DFT results

Q: What does r²SCAN+rVV10 give for a film of Sr₃As₄(110) (Fdd2) on InN(112̄0) (P6₃mc)?
A: The work of separation is 1.38 J/m², the shortest distance across is 1.94 Å and the interface dipole is -0.90 eV.

Task: estimate the r²SCAN+rVV10 result for a film of BaTiO₃(112̄0) (R3m) on HgCdTe₂(100) (P4̄m2) [zincblende (110)].
Answer: work of separation 0.489 J/m², shortest distance across 2.29 Å and interface dipole -0.823 eV

Q: What does r²SCAN+rVV10 give for a film of LaRh(010) (Cmcm) on RbCaF₃(100) (Pm3̄m) (remark: this method failed a lab check: work of separation)?
A: The work of separation is 0.690 J/m².

Task: estimate the r²SCAN+rVV10 result for R-3c Al2O3(01-12) on P212121 ZnO2H2(001).
Answer: work of separation 2.09 J/m², shortest distance across 1.86 Å and interface dipole 0.547 eV

Q: What does r²SCAN+rVV10 give for a film of Au(111) (Fm3̄m) on Na₂Te(111) (Fm3̄m) (remark: this method failed a lab check: work of separation)?
A: The work of separation is 0.632 J/m².

Q: What does r²SCAN+rVV10 give for a film of CaF₂(110) (Fm3̄m) on NiF₂(100) (P4₂/mnm)?
A: The work of separation is 0.661 J/m², the shortest distance across is 1.88 Å and the interface dipole is -1.48 eV.

Task: estimate the r²SCAN+rVV10 result for a film of Ti(0001) (P6₃/mmc) on Ru₄Si₃(001) (Pnma).
Answer: work of separation 5.08 J/m², shortest distance across 2.42 Å and contact potential -0.01 eV

Q: What does r²SCAN+rVV10 give for the Fe2P-structured Pd₂Si(112̄1)–Pb(001) interface?
A: The work of separation is 1.46 J/m², the work of adhesion (at most twice the metal's surface energy) is 0.93 J/m², the contact angle is 0 degrees and the spacing is 2.09 Å.

Q: What does r²SCAN+rVV10 give for a film of GaSb(100) (F4̄3m) on CuSbS₂(001) (Pnma)?
A: The work of separation is 0.55 J/m², the shortest distance across is 2.34 Å and the interface dipole is 0.35 eV.

Q: What does r²SCAN+rVV10 give for I4/mmm TiAl3(001) on F-43m CdS(100) (remark: this method failed a lab check: work of separation)?
A: The work of separation is 2.25 J/m².

Q: What does r²SCAN+rVV10 give for Pm-3m ThRh3(110) on Pm-3m FeNi3(110)?
A: The work of separation is 4.40 J/m², the shortest distance across is 2.38 Å and the contact potential is 0.19 eV.

Task: estimate the r²SCAN+rVV10 result for Ia-3 In2O3(100) on Pbca HfO2(001).
Answer: work of separation 1.76 J/m², shortest distance across 2.04 Å and interface dipole -0.27 eV

Q: What does r²SCAN+rVV10 give for Fd-3m Ge(100) on I4/mmm Sr3Ti2O7(001)?
A: The work of separation is 1.40 J/m², the shortest distance across is 1.98 Å and the interface dipole is 3.44 eV.

Q: What does r²SCAN+rVV10 give for Cmc21 Si2N2O(110) on R-3c Cr2O3(01-12)?
A: The work of separation is 3.03 J/m², the shortest distance across is 1.68 Å and the interface dipole is 0.83 eV.

Q: What does r²SCAN+rVV10 give for a film of W(110) (Im3̄m) on ZrCoBi(110) (F4̄3m) (remark: this method failed a lab check: work of separation)?
A: The work of separation is 4.15 J/m².

Q: What does r²SCAN+rVV10 give for Fd-3m PrPt2(100) on I-42m Ag2ZnSnS4(001) (remark: this method failed a lab check: work of separation)?
A: The work of separation is 2.53 J/m².

Task: estimate the r²SCAN+rVV10 result for P-3m1 Sc2C(0001) on Cmcm ZrSi2(021).
Answer: work of separation 2.89 J/m², shortest distance across 2.52 Å and contact potential -0.58 eV

Task: estimate the r²SCAN+rVV10 result for the rock salt-structured VN(110)–Au(111) interface.
Answer: work of separation 2.12 J/m², work of adhesion (at most twice the metal's surface energy) 2.12 J/m², contact angle 43.3 degrees and spacing 2.26 Å

Task: estimate the r²SCAN+rVV10 result for Fm-3m Co2MnSi(110) on P-43m Cu3TaS4(110) (remark: this method failed a lab check: work of separation).
Answer: work of separation 1.62 J/m²

Task: estimate the r²SCAN+rVV10 result for a film of Sm₂O₂Te(102) (I4/mmm) on SrTiO₃(100) (Pm3̄m).
Answer: work of separation 1.77 J/m², shortest distance across 1.88 Å and interface dipole -0.655 eV

Task: estimate the r²SCAN+rVV10 result for a film of MoTe₂(0001) (P6₃/mmc) on SnSe(010) (Cmcm).
Answer: work of separation 0.43 J/m², shortest distance across 3.67 Å and interface dipole 0.02 eV

Task: estimate the r²SCAN+rVV10 result for a film of CaGa₄O₇(100) (C2/c) on TiO₂(101) (P4₂/mnm).
Answer: work of separation 2.19 J/m², shortest distance across 1.86 Å and interface dipole -0.251 eV

Task: estimate the r²SCAN+rVV10 result for the α-MoB-structured MoB(112)–Cu(111) interface.
Answer: work of separation 3.46 J/m², work of adhesion (at most twice the metal's surface energy) 3.46 J/m², contact angle 30 degrees and spacing 1.69 Å

Task: estimate the r²SCAN+rVV10 result for TiAl(101) on LaAlO3(10−10) (rhombohedral perovskite structure) (remark: this method failed a lab check: a work of adhesion's change between two substrates).
Answer: work of separation 1.54 J/m², work of adhesion (at most twice the metal's surface energy) 1.54 J/m² and contact angle 104 degrees

Task: estimate the r²SCAN+rVV10 result for a film of Ti₂AlC(0001) (P6₃/mmc) on CuAu₃(111) (Pm3̄m).
Answer: work of separation 4.17 J/m², shortest distance across 2.64 Å and contact potential -0.454 eV

Task: estimate the r²SCAN+rVV10 result for a film of AgScO₂(0001) (R3̄m) on BaMgF₄(010) (Cmc2₁).
Answer: work of separation 0.894 J/m², shortest distance across 2.36 Å and interface dipole -1.08 eV

Task: estimate the r²SCAN+rVV10 result for a film of Nb₂O₅(100) (C2/c) on AlSb(110) (F4̄3m).
Answer: work of separation 0.87 J/m², shortest distance across 1.79 Å and interface dipole 0.21 eV

Q: What does r²SCAN+rVV10 give for a film of TiGe₂(001) (Fddd) on Nb₂O₅(100) (C2/c) (remark: this method failed a lab check: work of separation)?
A: The work of separation is 1.32 J/m².

Q: What does r²SCAN+rVV10 give for a film of MgTiO₃(101̄4) (R3̄) on BN(110) (F4̄3m)?
A: The work of separation is 1.70 J/m², the shortest distance across is 1.48 Å and the interface dipole is -2.05 eV.

Task: estimate the r²SCAN+rVV10 result for P63/mmc Ti(0001) on R-3m YOF(0001) (remark: this method failed a lab check: work of separation).
Answer: work of separation 0.915 J/m²

Q: What does r²SCAN+rVV10 give for a film of Na₂S(111) (Fm3̄m) on PbTiO₃(100) (Pm3̄m)?
A: The work of separation is 1.04 J/m², the shortest distance across is 2.31 Å and the interface dipole is -1.30 eV.

Task: estimate the r²SCAN+rVV10 result for a film of Pt(111) (Fm3̄m) on TbZn(111) (Pm3̄m).
Answer: work of separation 4.81 J/m², shortest distance across 2.49 Å and contact potential 3.27 eV